DFT results

At the rev-vdW-DF2 level, KEuGeS4 in P21 shows a spin moment at the Eu site of 6.40 Bohr magnetons.